First-principles data

DFT (r2SCAN) gives orthorhombic Ba5Mg (Cmmm) a ΔE_hull of 67 meV atom⁻¹, a cohesive energy (E_coh) of 1.94 eV atom⁻¹ and a calculated density of 3.54 g/cm³.
r2SCAN+rVV10 gives monoclinic Tl3La2NdTe6 (C2/m) (remark: 4f levels left out) a ΔE_hull of 0.0 meV atom⁻¹, a calculated density of 6.76 g/cm³ and a SOC-corrected formation energy of -1.262 eV atom⁻¹.
r2SCAN+U predicts that triclinic K2Cu3FeF12 (P1) has a ΔE_hull of 13 meV atom⁻¹ and a calculated density of 3.41 g/cm³.
r2SCAN+U gives orthorhombic CoPt3O6 (Cmmm) a ΔE_hull of 0.0 meV atom⁻¹, a calculated density of 11 g/cm³ and a SOC-corrected formation energy of -0.885 eV atom⁻¹.
DFT (r2SCAN) predicts that monoclinic Li3AlF6 has a ΔE_hull of 0.0 meV atom⁻¹, a cohesive energy (E_coh) of 4.84 eV atom⁻¹ and a calculated density of 2.80 g/cm³.
r2SCAN+U+rVV10 gives orthorhombic Cs2TlCuBr5 (Cmc2_1) a ΔE_hull of 76 meV atom⁻¹, a calculated density of 4.79 g/cm³ and a SOC-corrected formation energy of -1.215 eV atom⁻¹.
r2SCAN+rVV10 predicts that triclinic BaAg2ThI8 (P-1) has a ΔE_hull of 57 meV atom⁻¹, a cohesive energy (E_coh) of 3.35 eV atom⁻¹, a calculated density of 5.23 g/cm³ and a SOC-corrected formation energy of -1.125 eV atom⁻¹.
r2SCAN+U gives monoclinic KCo(SO4)2 (C2/m) a ΔE_hull of 0.0 meV atom⁻¹ and a calculated density of 2.97 g/cm³.
r2SCAN+rVV10 predicts that Cs2GeSiTe4 (Fddd) has a ΔE_hull of 74 meV atom⁻¹, a cohesive energy (E_coh) of 3.14 eV atom⁻¹, a calculated density of 4.39 g/cm³ and a SOC-corrected formation energy of -0.580 eV atom⁻¹.
DFT (r2SCAN) predicts that monoclinic NdSmO2(O2) (Cm) (remark: 4f levels left out) has a ΔE_hull of 2 meV atom⁻¹ and a calculated density of 6.98 g/cm³.
r2SCAN+rVV10 predicts that monoclinic NpSb2O6 (C2/m) has a ΔE_hull of 123 meV atom⁻¹, a cohesive energy (E_coh) of 5.23 eV atom⁻¹, a calculated density of 7.24 g/cm³ and a SOC-corrected formation energy of -2.166 eV atom⁻¹.
DFT (r2SCAN) predicts that cubic NpNi4Au (F-43m) has a ΔE_hull of 0.0 meV atom⁻¹, a cohesive energy (E_coh) of 4.68 eV atom⁻¹, a calculated density of 13.34 g/cm³ and a SOC-corrected formation energy of -0.300 eV atom⁻¹.
r2SCAN+U predicts that triclinic Fe5Ti3O12 (P1) has a ΔE_hull of 20 meV atom⁻¹ and a calculated density of 4.88 g/cm³.
r2SCAN+rVV10 predicts that tetragonal PmGdO2I2 (P4mm) (remark: 4f levels left out) has a ΔE_hull of 2 meV atom⁻¹, a calculated density of 6.63 g/cm³ and a net magnetic moment excluding Pm 4f moments of 0.00 μB per formula unit.
r2SCAN+U predicts that Sr4NiTaO8 (Cmmm) has a ΔE_hull of 0.0 meV atom⁻¹, a calculated density of 6.18 g/cm³ and a SOC-corrected formation energy of -2.903 eV atom⁻¹.
r2SCAN+U predicts that CrVO3 (C2) has a ΔE_hull of 7 meV atom⁻¹ and a calculated density of 5.05 g/cm³.
r2SCAN+rVV10 predicts that C32H36Cl2N4O4Ru (P-1) has a ΔE_hull of 177 meV atom⁻¹, a cohesive energy (E_coh) of 4.88 eV atom⁻¹ and a calculated density of 1.61 g/cm³.
r2SCAN+rVV10 gives monoclinic Cs3TbEr2Se6 (C2/m) (remark: 4f levels left out) a ΔE_hull of 1 meV atom⁻¹ and a calculated density of 6.00 g/cm³.
DFT (r2SCAN) predicts that rhombohedral NaAsF6 (R-3) has a ΔE_hull of 0.0 meV atom⁻¹, a cohesive energy (E_coh) of 3.74 eV atom⁻¹ and a calculated density of 3.24 g/cm³.
DFT (r2SCAN) gives rhombohedral CsH3F4 (R-3c) a ΔE_hull of 0.0 meV atom⁻¹, a cohesive energy (E_coh) of 3.48 eV atom⁻¹ and a calculated density of 2.92 g/cm³.
r2SCAN+rVV10 gives KBaInAs2 (C2/m) a ΔE_hull of 52 meV atom⁻¹, a cohesive energy (E_coh) of 3.22 eV atom⁻¹ and a calculated density of 4.37 g/cm³.
r2SCAN+rVV10 gives Tl2Sc2USe6 (C2/m) a ΔE_hull of 16 meV atom⁻¹, a cohesive energy (E_coh) of 4.67 eV atom⁻¹, a calculated density of 6.34 g/cm³ and a SOC-corrected formation energy of -1.432 eV atom⁻¹.
r2SCAN+rVV10 predicts that KInBr3 (P-3) has a ΔE_hull of 0.0 meV atom⁻¹, a cohesive energy (E_coh) of 2.99 eV atom⁻¹ and a calculated density of 3.92 g/cm³.
r2SCAN+rVV10 gives monoclinic Tl2In3Br5 (C2/m) a ΔE_hull of 60 meV atom⁻¹, a cohesive energy (E_coh) of 2.77 eV atom⁻¹, a calculated density of 5.40 g/cm³ and a SOC-corrected formation energy of -0.728 eV atom⁻¹.